DFT results

[PBEsol] GaAlS2Se (space group Cm): cell volume V = 224.1 Å³, number of atoms in the cell = 10, volume per atom = 22.41 Å³
[PBEsol] indium copper oxide (InCuO) (space group Cmme): cell volume V = 201.4 Å³, number of formula units Z = 4
[LDA] Cu3SbTe4 (space group I-42m): cell volume V (Z = 2) = 424.3 Å³, volume per atom = 26.52 Å³
[r2SCAN] hexagonal close-packed Tl: cell volume V (2 atoms) = 60.18 Å³, volume per atom = 30.09 Å³
[SevenNet-0 (machine-learned potential)] Co-Cu-Al compound Co3CuAl4 (space group P4/mmm): cell volume V (Z = 1) = 97.19 Å³, volume per atom = 12.15 Å³
[r2SCAN] lithium cadmium gallium fluoride (LiCdGaF6) (space group P-31c): cell volume V = 211.9 Å³, number of atoms in the cell = 18, volume per atom = 11.77 Å³
[r2SCAN] lithium calcium scandium oxide (Li2Ca3Sc4O8) (space group P-3m1): cell volume V (17 atoms) = 193.1 Å³, volume per atom = 11.36 Å³
[PBEsol] Ba3Sc2ZrS7O2 (space group C2/m): cell volume V = 650.2 Å³, number of atoms in the cell = 30
[r2SCAN-L] NiAs-type MgS (space group P63/mmc): cell volume V = 69.34 Å³, number of atoms in the cell = 4
[PET-OMat-S (machine-learned potential)] Cu4MnNiGe2S8 (space group Amm2): cell volume V = 597.3 Å³, number of formula units Z = 2, volume per atom = 18.67 Å³
[PBE] Li-La-Ni compound LiLa2Ni2 (space group P4/mbm): cell volume V = 222.2 Å³, number of atoms in the cell = 10
[rVV10] Ga4TeSeS2 (space group P3m1): cell volume V = 203.3 Å³, number of formula units Z = 1
[HISS] CsRb2K3TeS2Se3 (space group P1): cell volume V (Z = 1) = 458.5 Å³
[SevenNet-0 (machine-learned potential)] lead titanium tin oxide (Pb2TiSnO6) (space group I4/m): cell volume V (Z = 2) = 264.7 Å³
[r2SCAN+rVV10] C10H8Cl4O6Pb (space group C2/c): cell volume V (Z = 4) = 1586 Å³
[HSE06] barium osmium oxide (BaOsO3) (space group Pm-3m): cell volume V = 63.64 Å³, number of atoms in the cell = 5, volume per atom = 12.73 Å³
[r2SCAN] CaCN2 (space group R-3m): cell volume V (hexagonal axes) = 174.3 Å³, number of atoms in the cell = 12
[PBEsol] AlSbO4 (space group I-4): cell volume V = 229.5 Å³, number of formula units Z = 2, volume per atom = 19.12 Å³
[PET-OMAD-S (machine-learned potential)] rubidium thallium oxide (RbTlO2) (space group R-3m): cell volume V (hexagonal axes, Z = 3) = 199.4 Å³
[LDA] L12 HfIr3: cell volume V = 59.01 Å³, number of atoms in the cell = 4
[r2SCAN0] yttrium hafnium oxide (YHf7O16) (space group Fm-3m): cell volume V = 1046 Å³, number of formula units Z = 4
[SevenNet-0 (machine-learned potential)] L10 MnGa: cell volume V (Z = 1) = 26.95 Å³
[PBE] BaSrHf2O6 (space group Pmm2): cell volume V = 145.9 Å³, number of formula units Z = 1, volume per atom = 14.59 Å³
[r2SCAN] rock-salt KH: cell volume V = 181.2 Å³, number of formula units Z = 4